Computed values

| Compound | Symmetry | Theory | Electron density of states mass [m_e] | Effective density of conduction states at 300 K [per cm³] | Distance to the next conduction band [eV] | Hole mass [m_e] | Hole density of states mass [m_e] | Effective density of valence states at 300 K [per cm³] |
|---|---|---|---|---|---|---|---|---|
| UNa$_{2}$O$_{4}$ | #56 | r²SCAN | 19 | 2.1e+21 | 0.00 | 4.7 | 6.3 | 4e+20 |
| TbSF | P4/nmm | r²SCAN | 0.43 | 7.2e+18 | 1.59 | 0.65 | 1.8 | 6.1e+19 |